Crystal  Space group  Functional  N(EF) [per eV per atom]
MgCu₈Ga₃  #156  DFT-r2SCAN  0.26